First-principles data

monoclinic (H3O)UO2(HSeO3)(SeO4) (P21/c) by r2SCAN+rVV10 -> in-plane electron effective mass 40 m_0, density of states effective mass for electrons 24 m_0, effective density of states in the conduction band at 300 K 2.9e+21 cm⁻³, energy difference between the first and second conduction bands 0.00 eV, hole effective mass 12 m_0, in-plane effective mass of holes 9.4 m_0
orthorhombic ordered BiSI0.5Cl0.5 (Pmm2) by r2SCAN+rVV10 -> in-plane electron effective mass 0.18 m_0, density of states effective mass for electrons 0.71 m_0, effective density of states in the conduction band at 300 K 1.5e+19 cm⁻³, energy difference between the first and second conduction bands 0.00 eV, hole effective mass 0.71 m_0, in-plane effective mass of holes 0.65 m_0
PbHgBr4 (C2/m) by r2SCAN+rVV10 -> in-plane electron effective mass 0.49 m_0, density of states effective mass for electrons 0.58 m_0, effective density of states in the conduction band at 300 K 1.1e+19 cm⁻³, energy difference between the first and second conduction bands 1.54 eV, hole effective mass 1.4 m_0, in-plane effective mass of holes 1.3 m_0
monoclinic C6H4AgN3O3 (P21/c) by r2SCAN+rVV10 -> in-plane electron effective mass 11 m_0, density of states effective mass for electrons 15 m_0, effective density of states in the conduction band at 300 K 1.5e+21 cm⁻³, energy difference between the first and second conduction bands 0.00 eV, hole effective mass 13 m_0, in-plane effective mass of holes 8.8 m_0